Simulation summary

Q: What does r2SCAN+U give for K3Mn2Cl7 (space group I4/mmm)?
A: The volume of the unit cell (Z = 2) is 643.0 Å³.

Q: What does DFT-PBEsol give for AlScN₂ (space group Pna2₁, no. 33)?
A: The cell volume is 191.5 Å³ and the number of formula units Z is 4.

Q: What does SevenNet-l3i5+D3(BJ) (machine-learned potential) give for Ag2HfCl6 (space group P-31m)?
A: The unit cell volume (9 atoms) is 226.1 Å³.

Q: What does hybrid DFT (HSE06) give for CaLi₂Na₂P₂ (space group R3̄m, no. 166)?
A: The volume of the conventional unit cell (hexagonal axes, Z = 3) is 408.7 Å³ and the volume per atom is 19.46 Å³.

Task: estimate the WC result for YSH (space group P6₃/mmc, no. 194).
Answer: unit-cell volume 88.06 Å³, number of atoms in the cell 6 and volume per atom 14.68 Å³

Task: estimate the PET-MAD-S 1.6 (machine-learned potential) result for Ag₄Hf₄Sc₃Y (space group Cm, no. 8).
Answer: volume of the conventional unit cell (24 atoms) 512.3 Å³ and volume per atom 21.34 Å³

Task: estimate the optB88-vdW result for GaSrSi (space group Pmmm, no. 47).
Answer: volume of the unit cell 145.1 Å³ and number of formula units Z 2

Task: estimate the DFT (LDA) result for Cu₂ThH₂ (space group P6/mmm, no. 191).
Answer: volume of the conventional unit cell 58.19 Å³ and number of formula units Z 1

Task: estimate the revTPSS result for SnB₂TiO₆ (space group R3̄, no. 148).
Answer: unit cell volume (hexagonal axes) 336.4 Å³ and number of atoms in the cell 30

Q: What does r2SCAN+rVV10 give for marcasite-type RuP2 (space group Pnnm)?
A: The cell volume V (Z = 2) is 86.88 Å³.

Q: What does DFT-PBEsol give for KLi2AsS4 (space group I-42m)?
A: The unit cell volume is 348.9 Å³ and the number of atoms in the cell is 16.

Task: estimate the r2SCAN+rVV10 result for KAuHfTe3 (space group P21/m).
Answer: conventional cell volume (Z = 2) 357.2 Å³